DFT results

Pt2InGe (space group Pmmn); r²SCAN; quadrupole coupling size (Ge): 12.9 MHz; highest NQR line (Ge): 2.15 MHz
NbTi₂Hf (space group P4/mmm); r²SCAN; quadrupole coupling size (Ti): 3.60 MHz; highest NQR line (Ti): 0.771 MHz; field gradient Vzz (Nb): 4.63 ×10²¹ V/m²; field gradient's asymmetry (Nb): 0.00; quadrupole coupling size (Nb): 35.8 MHz; highest NQR line (Nb): 5.97 MHz
ZnAgLaSr (space group P4mm); r²SCAN; quadrupole coupling size (Zn): 1.11 MHz; highest NQR line (Zn): 0.332 MHz
AlIn₂AuBa (space group I4mm); r²SCAN; quadrupole coupling size (In): 165 MHz; highest NQR line (In): 27.4 MHz; field gradient Vzz (Al): -1.10 ×10²¹ V/m²; field gradient's asymmetry (Al): 0.00; quadrupole coupling size (Al): 3.89 MHz; highest NQR line (Al): 1.17 MHz
pseudo-scheelite caesium perrhenate; r²SCAN; quadrupole coupling size (Re): 24.9 MHz; highest NQR line (Re): 6.86 MHz
USbAs (space group P4/nmm); r²SCAN; quadrupole coupling size (As): 27.6 MHz; highest NQR line (As): 15.9 MHz
VKP₄O₁₂ (space group C2/m); r2SCAN+U; quadrupole coupling size (V): 10.1 MHz; highest NQR line (V): 2.15 MHz
Au₂ScGe (space group Cmcm); r²SCAN; quadrupole coupling size (Ge): 28.1 MHz; highest NQR line (Ge): 4.51 MHz
BiTi₂S (space group R-3m); r²SCAN; quadrupole coupling size (Bi): 317 MHz; highest NQR line (Bi): 52.9 MHz; field gradient Vzz (S): -0.96 ×10²¹ V/m²; field gradient's asymmetry (S): 0.00; quadrupole coupling size (S): 1.61 MHz; highest NQR line (S): 0.805 MHz
VPd8Al2 (space group C2/m); r²SCAN; quadrupole coupling size (Al): 3.71 MHz; highest NQR line (Al): 1.03 MHz
Cs2RbAg2Br7 (space group I4/mmm); r2SCAN+rVV10; quadrupole coupling size (Rb): 0.162 MHz; highest NQR line (Rb): 0.081 MHz
ZnPd₄Sr₂Ge₃ (space group P-4m2); r²SCAN; quadrupole coupling size (Zn): 9.88 MHz; highest NQR line (Zn): 2.96 MHz
ordered In₀.₅Al₀.₅S (space group C2/m); r2SCAN+rVV10; quadrupole coupling size (Al): 2.92 MHz; highest NQR line (Al): 0.803 MHz
InMg₂Sr₈ (space group Imm2); r²SCAN; quadrupole coupling size (In): 124 MHz; highest NQR line (In): 20.6 MHz
BiCu₂Sc₅ (space group I4/mcm); r²SCAN; quadrupole coupling size (Bi): 135 MHz; highest NQR line (Bi): 22.5 MHz
WMgCa₂N₄ (space group Pmn2₁); r²SCAN; quadrupole coupling size (Mg): 2.95 MHz; highest NQR line (Mg): 0.793 MHz; field gradient Vzz (W): 18.0 ×10²¹ V/m²; field gradient's asymmetry (W): 0.51
Ni₈V₂As (space group C2/m); r²SCAN; quadrupole coupling size (As): 32.4 MHz; highest NQR line (As): 16.2 MHz
Nb₂Cs₅S₄Br₉ (space group Immm); r2SCAN+rVV10; quadrupole coupling size (S): 30.9 MHz; highest NQR line (S): 15.6 MHz
Pt2InSb (space group P-6m2); r²SCAN; quadrupole coupling size (Sb): 23.3 MHz; highest NQR line (Sb): 6.99 MHz
CuGdSrTe₂S (space group Cmcm); r2SCAN+rVV10; quadrupole coupling size (Gd): 114 MHz; highest NQR line (Gd): 58.7 MHz; field gradient Vzz (Cu): -0.57 ×10²¹ V/m²; field gradient's asymmetry (Cu): 0.82; quadrupole coupling size (Cu): 3.01 MHz; highest NQR line (Cu): 1.66 MHz
BaSrCa2S4 (space group Imma); r2SCAN+rVV10; quadrupole coupling size (Sr): 12.5 MHz; highest NQR line (Sr): 2.04 MHz
C₁₂H₁₂Cl₂CuN₄O₁₀ (space group P-1); r2SCAN+rVV10; quadrupole coupling size (Cl): 1.58 MHz; highest NQR line (Cl): 0.883 MHz
bismuth scandium oxide (space group R-3); r²SCAN; quadrupole coupling size (Sc): 4.93 MHz; highest NQR line (Sc): 1.06 MHz; field gradient Vzz (O): -3.31 ×10²¹ V/m²; field gradient's asymmetry (O): 0.94; quadrupole coupling size (O): 2.05 MHz; highest NQR line (O): 0.548 MHz
BiPtBaSb (space group Cmcm); r2SCAN+rVV10; quadrupole coupling size (Bi): 700 MHz; highest NQR line (Bi): 112 MHz; field gradient Vzz (Sb): -16.1 ×10²¹ V/m²; field gradient's asymmetry (Sb): 0.27; quadrupole coupling size (Sb): 212 MHz; highest NQR line (Sb): 62.7 MHz
CaMgBe2H8 (space group P-3); r²SCAN; quadrupole coupling size (Mg): 5.27 MHz; highest NQR line (Mg): 1.58 MHz; field gradient Vzz (Be): -0.032 ×10²¹ V/m²; field gradient's asymmetry (Be): 0.00; quadrupole coupling size (Be): 0.041 MHz; highest NQR line (Be): 0.021 MHz
UBaKS₄ (space group I4mm); r2SCAN+rVV10; quadrupole coupling size (Ba): 34.9 MHz; highest NQR line (Ba): 17.4 MHz
Pb3MgTa2O9 (space group P-3m1); r²SCAN; quadrupole coupling size (Ta): 139 MHz; highest NQR line (Ta): 29.7 MHz
PdNb₂Ta (space group P4mm); r²SCAN; quadrupole coupling size (Pd): 102 MHz; highest NQR line (Pd): 30.7 MHz
GdOsB2 (space group Pnma); r²SCAN; quadrupole coupling size (B): 0.258 MHz; highest NQR line (B): 0.145 MHz
SmRbS₂ (space group R-3m); r2SCAN+rVV10; quadrupole coupling size (S): 0.025 MHz; highest NQR line (S): 0.013 MHz
CsKNaH3 (space group P21/m); r²SCAN; quadrupole coupling size (K): 1.46 MHz; highest NQR line (K): 0.832 MHz; field gradient Vzz (Na): 0.28 ×10²¹ V/m²; field gradient's asymmetry (Na): 0.44; quadrupole coupling size (Na): 0.701 MHz; highest NQR line (Na): 0.362 MHz
Hf2Pd2Sn (space group P4/mbm); r²SCAN; quadrupole coupling size (Pd): 93.4 MHz; highest NQR line (Pd): 27.6 MHz; field gradient Vzz (Sn): 7.42 ×10²¹ V/m²; field gradient's asymmetry (Sn): 0.00